According to r²SCAN, amorphous Se₄₆As₂₄Sb₂₁Ge₉ (remark: a learned potential made the glass) has a static k value of 16.333.

At the r²SCAN level, amorphous Se₄₀Ge₃₉Ga₂₁ (remark: a learned potential made the glass) shows a static k value of 18.997.

According to r²SCAN, amorphous Hf46Ti29Al14Si11 oxide (remark: a learned potential made the glass) has a static k value of 16.598.

At the r²SCAN level, amorphous Si₀.₄₃Al₀.₃₄Zr₀.₂₃O₁.₅₄N₀.₁₉ (remark: a learned potential made the glass) shows a static k value of 8.788.